Within PET-MAD-S 1.6+D3(BJ) (machine-learned potential), As1 F6 Li1 Rb2 (Fm-3m) is found to have a cell volume V (40 atoms) of 573.2 Å³.

LuHfN2 (lutetium hafnium nitride) (R-3m) was studied in r²SCAN, where its conventional cell volume (hexagonal axes) equals 147.8 Å³ and its number of formula units Z equals 3.